Simulation summary

PBEsol run on AlTaSe4 [P2/c] finished: unit cell volume (12 atoms) = 259.2 Å³, volume per atom = 21.60 Å³
r2SCAN run on Rb3YF6 [No. 163] finished: unit cell volume (Z = 2) = 470.6 Å³, volume per atom = 23.53 Å³
MACE-MPA-0+D3(BJ) (machine-learned potential) run on AlNbC2 [P63mc] finished: unit cell volume (8 atoms) = 104.8 Å³
r2SCAN+rVV10 run on Sr8P5 [No. 12] finished: unit cell volume = 974.2 Å³, number of formula units Z = 2, volume per atom = 37.47 Å³
r2SCAN run on HfTiZn2Al4 [No. 123] finished: unit cell volume = 125.7 Å³, number of formula units Z = 1, volume per atom = 15.71 Å³
EAM (force field) run on Pt2Ag [No. 10] finished: unit cell volume = 90.68 Å³, number of formula units Z = 2
HSE06 run on Ca4Ir4Ga2SiGe [No. 107] finished: unit cell volume = 494.8 Å³, number of formula units Z = 2
r2SCAN+D3(BJ) run on HfZr2S3Se3 [R3] finished: unit cell volume (hexagonal axes, Z = 3) = 646.3 Å³
r2SCAN run on CsRb5BaSi8O20 [P1] finished: unit cell volume (35 atoms) = 583.1 Å³, volume per atom = 16.66 Å³
PET-OMat-S (machine-learned potential) run on AgCuS [No. 63] finished: unit cell volume = 227.0 Å³, number of atoms in the cell = 12
r2SCAN run on Mg4La4BiSb3O2 [No. 38] finished: unit cell volume = 664.3 Å³, number of formula units Z = 2, volume per atom = 23.73 Å³
r2SCAN run on La3Rh2Ge4 [No. 12] finished: unit cell volume = 401.8 Å³, number of formula units Z = 2
SCAN+rVV10 run on ScZn2 [P-62m] (remark: doubtful: the cell isn't fully relaxed) finished: unit cell volume = 149.5 Å³, number of atoms in the cell = 9
r2SCAN run on BaY2S2Se2 [No. 66] finished: unit cell volume = 900.0 Å³, number of formula units Z = 4
PBEsol run on CsYLuBr7 [Amm2] finished: unit cell volume = 687.7 Å³, number of formula units Z = 2
r2SCAN+SOC run on Mo4SnGeC2 [P-6m2] finished: unit cell volume = 112.1 Å³, number of atoms in the cell = 8
r2SCAN run on SrPt3Al2 [P6/mmm] finished: unit cell volume = 109.4 Å³, number of atoms in the cell = 6, volume per atom = 18.24 Å³
PET-OMat-S (machine-learned potential) run on RuCuAl2 [No. 123] finished: unit cell volume (4 atoms) = 53.68 Å³, volume per atom = 13.42 Å³
PBE run on MnPCl8 [No. 86] finished: unit cell volume (Z = 2) = 770.2 Å³
PBE run on AlCu [R-3m] finished: unit cell volume (hexagonal axes, Z = 3) = 82.88 Å³
MACE-MPA-0 (machine-learned potential) run on KScTi2O6 [No. 123] finished: unit cell volume = 115.7 Å³, number of atoms in the cell = 10
PBEsol run on InAl5N6 [No. 146] finished: unit cell volume (hexagonal axes, Z = 3) = 403.1 Å³
r2SCAN run on KNaCdTe2 [I-4m2] finished: unit cell volume (Z = 2) = 340.4 Å³
MACE-MPA-0+D3(BJ) (machine-learned potential) run on In5PAs2Sb2 [No. 44] finished: unit cell volume = 604.9 Å³, number of formula units Z = 2, volume per atom = 30.25 Å³
PBEsol run on Zr3N4 [R-3m] finished: unit cell volume (hexagonal axes) = 252.6 Å³, number of atoms in the cell = 21, volume per atom = 12.03 Å³
PBEsol run on Pd2CuSn [No. 139] finished: unit cell volume = 120.3 Å³, number of formula units Z = 2
r2SCAN+D4 run on AgPaSe3 [No. 36] finished: unit cell volume = 498.0 Å³, number of atoms in the cell = 20, volume per atom = 24.90 Å³
PBE run on HfZrN2 [No. 12] finished: unit cell volume = 95.25 Å³, number of formula units Z = 2, volume per atom = 11.91 Å³
PBEsol run on CuMnS2 [No. 194] finished: unit cell volume (8 atoms) = 125.5 Å³
r2SCAN run on BeThN2 [No. 62] finished: unit cell volume = 193.0 Å³, number of formula units Z = 4
r2SCAN run on ordered PdSi0.75Ge0.25 [No. 6] finished: unit cell volume (8 atoms) = 120.9 Å³
r2SCAN run on Mg2PtIn [No. 194] finished: unit cell volume = 156.6 Å³, number of atoms in the cell = 8